At the r2SCAN+rVV10 level, Cs2Pb3Te3Cl2 (I4/mmm) shows a magnetic moment of 0.00 μB/formula unit.

According to DFT (r2SCAN), VW₄As (I4/mmm, #139) has a magnetic moment of 0.00 μB/formula unit.

At the r2SCAN+rVV10 level, AgTaO3 (R-3c) shows a magnetic moment of 0.00 μB/formula unit.

According to r2SCAN+rVV10, silicon monoxide (SiO) (Pmna, #53) has a magnetic moment of 0.00 μB/formula unit.

According to r2SCAN+D4, AuSbSe (Cm, #8) has a magnetic moment of 0.00 μB/formula unit.

At the DFT (PBEsol) level, Cr₄Fe (I4/m, #87) (remark: another spin order may be lower) shows a magnetic moment of 1.40 μB/formula unit.

At the hybrid DFT (HSE06) level, MgCrO4 (Cmcm) shows a magnetic moment of 0.00 μB/formula unit.

According to DFT (r2SCAN), Hf₂Mn₄AuGa₂C₃ (Cmcm, #63) has a magnetic moment of 0.00 μB/formula unit.